First-principles data

Crystal & Method & Remark & Result \\
\hline
α-Al(110)/pyrochlore La₂Zr₂O₇(110) interface & r2SCAN+rVV10 & this method failed a lab check: work of separation & interface separation energy 1.02 J m-2 \\
trigonal Ti₃O(0001)/cubic GaSb(111)B interface, fit 2 & r2SCAN+rVV10 & this method failed a lab check: work of separation & interface separation energy 3.10 J m-2 \\
orthorhombic InS(100)/TiO₂(101) (I4₁/amd) interface & r2SCAN+rVV10 & - & interface separation energy 0.29 J m-2; shortest interfacial contact distance 2.74 angstrom; interfacial dipole shift -0.70 eV \\
trigonal Ge₂Sb₂Te₅(0001)/cubic AlSb(111)B interface & r2SCAN+rVV10 & - & interface separation energy 0.469 J m-2; shortest interfacial contact distance 2.68 angstrom; interfacial dipole shift -0.273 eV \\
trigonal Sb₂Te(0001)/HfO₂(010) (Pbca) interface & r2SCAN+rVV10 & this method failed a lab check: work of separation & interface separation energy 0.52 J m-2 \\
cubic CoSi₂(110)/monoclinic Pd₇Se₂(001) interface & r2SCAN+rVV10 & - & interface separation energy 3.17 J m-2; shortest interfacial contact distance 2.26 angstrom; V_CPD 0.0347 eV \\
P-4m2 InGaP2(112) [zincblende (110)] on Pn-3m SiC2N4(110) & r2SCAN+rVV10 & - & interface separation energy 0.11 J m-2; shortest interfacial contact distance 1.88 angstrom; interfacial dipole shift -0.35 eV \\
tetragonal WB(001)/fcc Cu(111) interface, fit 2 & r2SCAN+rVV10 & - & interface separation energy 4.12 J m-2; shortest interfacial contact distance 2.10 angstrom; V_CPD -0.261 eV \\
Fm-3m Ba2MgWO6(100) on F-43m ZnSe(100), fit 2 & r2SCAN+rVV10 & - & interface separation energy 1.30 J m-2; shortest interfacial contact distance 1.90 angstrom; interfacial dipole shift -2.52 eV \\
cubic GaSb(110)/monoclinic HfS₃(001) interface & r2SCAN+rVV10 & - & interface separation energy 0.24 J m-2; shortest interfacial contact distance 2.43 angstrom; interfacial dipole shift -0.80 eV \\
P41212 SiO2(101) on Pnma LaBO3(100), fit 2 & r2SCAN+rVV10 & - & interface separation energy 2.71 J m-2; shortest interfacial contact distance 1.63 angstrom; interfacial dipole shift 2.88 eV \\
P-3m1 Ta2C(0001) on F-43m ErAuSn(110) & r2SCAN+rVV10 & this method failed a lab check: work of separation & interface separation energy 3.50 J m-2 \\